Simulation summary

crystal  symmetry  theory  total magnetic moment [μB/formula unit]
orthorhombic Fe₃Ni  Cmmm, No. 65  r2SCAN  8.85
hexagonal MnNbBr₄  P6₃mc, No. 186  r2SCAN+U+rVV10  0.00